DFT results

When RbBa3SbO6 (R-3c) is calculated with r²SCAN, the volume of the conventional unit cell (hexagonal axes) is 1184 Å³ and the number of atoms in the cell is 66.
We ran r²SCAN on Ti20Ga9Sn6 (P63/mcm) and found that its volume of the conventional unit cell is 1208 Å³, its number of atoms in the cell is 70 and its volume per atom is 17.25 Å³.
We ran PET-OMat-S (machine-learned potential) on RbRhSe2 (R-3m) and found that its volume of the conventional unit cell (hexagonal axes) is 295.8 Å³ and its number of atoms in the cell is 12.
We ran LDA on antiperovskite Rb₃AuO (Pm-3m, #221) and found that its volume of the conventional unit cell (5 atoms) is 152.0 Å³.
When Pd₂Cu₃ (C2/m, #12) is calculated with SG4, the volume of the conventional unit cell is 127.5 Å³ and the number of formula units Z is 2.
We ran r²SCAN on Ta₁₃Fe₂ (Pnnm, #58) and found that its volume of the conventional unit cell is 522.0 Å³, its number of formula units Z is 2 and its volume per atom is 17.40 Å³.
We ran HSE06 on BaAg₂SnS₄ (I222, #23) and found that its volume of the conventional unit cell (16 atoms) is 410.4 Å³.
When Ti₂V₂Mn (Fmmm, #69) is calculated with PET-OMat-S (machine-learned potential), the volume of the conventional unit cell (20 atoms) is 282.9 Å³.
We ran MACE-MPA-0 (machine-learned potential) on Sn7S5Se2 (C2/m) and found that its volume of the conventional unit cell is 725.1 Å³, its number of atoms in the cell is 28 and its volume per atom is 25.90 Å³.
We ran r²SCAN+D3(BJ) on WMoS₂Se₂ (R3m, #160) and found that its volume of the conventional unit cell (hexagonal axes) is 343.5 Å³ and its number of formula units Z is 3.
When Ba₂Zn₃ (C2/m, #12) is calculated with r²SCAN, the volume of the conventional unit cell is 297.9 Å³, the number of formula units Z is 2 and the volume per atom is 29.79 Å³.
When MnSiB (Cmcm) is calculated with r²SCAN, the volume of the conventional unit cell (12 atoms) is 116.0 Å³.